Simulation summary

* C11b NbSi2 in I4/mmm: PBEsol volume of the unit cell (Z = 2) 86.88 Å³, volume per atom 14.48 Å³
* Mg$_{3}$GeO$_{4}$ in Cmmm: PBE volume of the unit cell 171.6 Å³, number of atoms in the cell 16
* Ga3Al2N3As2 in R3m: HSE06 volume of the unit cell (hexagonal axes, Z = 3) 454.3 Å³
* V$_{4}$MgO$_{5}$ in I4/m: r²SCAN+U volume of the unit cell 198.8 Å³, number of formula units Z 2
* TiSnBa$_{2}$O$_{6}$ in Fm$\bar{3}$m: PET-MAD-S 1.6 (machine-learned potential) volume of the unit cell (Z = 4) 536.8 Å³
* PbMg$_{2}$As$_{2}$ in P$\bar{3}$m1: r²SCAN+rVV10 volume of the unit cell (Z = 1) 121.3 Å³
* FeSe$_{2}$ in Pa$\bar{3}$: r²SCAN+rVV10 volume of the unit cell (12 atoms) 189.8 Å³
* Sc$_{2}$S$_{5}$ in C2: r²SCAN+rVV10 volume of the unit cell 3279 Å³, number of formula units Z 20